Q: What does DFT-r2SCAN give for Y₂InGe₂ [P4/mbm, No. 127]?
A: The hyperbolic spectral bandwidth Δ(ħω) is 0.00 eV and the mean ε2 over 800–2500 nm (interband only, no Drude term) is 28.

Task: estimate the DFT-r2SCAN result for Sc₃Ga₅ [Cmcm, No. 63].
Answer: hyperbolic spectral bandwidth Δ(ħω) 0.00 eV and mean ε2 over 800–2500 nm (interband only, no Drude term) 43

Q: What does DFT-r2SCAN give for Nb₃VSn₂C₂ [P3m1, No. 156]?
A: The hyperbolic spectral bandwidth Δ(ħω) is 0.00 eV and the mean ε2 over 800–2500 nm (interband only, no Drude term) is 38.

Task: estimate the r2SCAN+rVV10 result for YBi3 [Pmm2].
Answer: hyperbolic spectral bandwidth Δ(ħω) 0.00 eV and mean ε2 over 800–2500 nm (interband only, no Drude term) 39

Task: estimate the DFT-r2SCAN result for Fe₄Ni₅ [I4/mmm, No. 139].
Answer: hyperbolic spectral bandwidth Δ(ħω) 0.00 eV and mean ε2 over 800–2500 nm (interband only, no Drude term) 24

Task: estimate the DFT-r2SCAN result for TaPd5Al4 [P4/mmm].
Answer: hyperbolic spectral bandwidth Δ(ħω) 0.00 eV and mean ε2 over 800–2500 nm (interband only, no Drude term) 22

Q: What does DFT-r2SCAN give for Y₆IrCu₅ [Cmmm, No. 65]?
A: The hyperbolic spectral bandwidth Δ(ħω) is 0.00 eV and the mean ε2 over 800–2500 nm (interband only, no Drude term) is 27.

Task: estimate the DFT-r2SCAN result for Ca₂Cu₂Ga [C2/c, No. 15].
Answer: hyperbolic spectral bandwidth Δ(ħω) 0.00 eV and mean ε2 over 800–2500 nm (interband only, no Drude term) 40

Task: estimate the DFT-r2SCAN result for V₂W₃Mo₄ [P3̄m1, No. 164].
Answer: hyperbolic spectral bandwidth Δ(ħω) 0.00 eV and mean ε2 over 800–2500 nm (interband only, no Drude term) 35

Task: estimate the DFT-r2SCAN result for Hf₂NbAg [P4/mmm, No. 123].
Answer: hyperbolic spectral bandwidth Δ(ħω) 0.00 eV and mean ε2 over 800–2500 nm (interband only, no Drude term) 40

Task: estimate the DFT-r2SCAN result for ordered ScMg₁.₅Zn₀.₅Au [P4̄m2, No. 115].
Answer: hyperbolic spectral bandwidth Δ(ħω) 0.00 eV and mean ε2 over 800–2500 nm (interband only, no Drude term) 40

Q: What does DFT-r2SCAN give for Ca₂CuZn₅ [Cmcm, No. 63]?
A: The hyperbolic spectral bandwidth Δ(ħω) is 0.00 eV and the mean ε2 over 800–2500 nm (interband only, no Drude term) is 56.

Task: estimate the DFT-r2SCAN result for Sr₂AgZn₄Al₃ [P4̄m2, No. 115].
Answer: hyperbolic spectral bandwidth Δ(ħω) 0.00 eV and mean ε2 over 800–2500 nm (interband only, no Drude term) 34

Task: estimate the DFT-r2SCAN result for Au₃AlBi₂ [Pm, No. 6].
Answer: hyperbolic spectral bandwidth Δ(ħω) 0.00 eV and mean ε2 over 800–2500 nm (interband only, no Drude term) 54

Task: estimate the DFT-r2SCAN result for La3Ni3Sn [P63/m].
Answer: hyperbolic spectral bandwidth Δ(ħω) 0.04 eV and mean ε2 over 800–2500 nm (interband only, no Drude term) 32

Task: estimate the DFT-r2SCAN result for HfZrCSe [P3̄m1, No. 164].
Answer: hyperbolic spectral bandwidth Δ(ħω) 0.00 eV and mean ε2 over 800–2500 nm (interband only, no Drude term) 30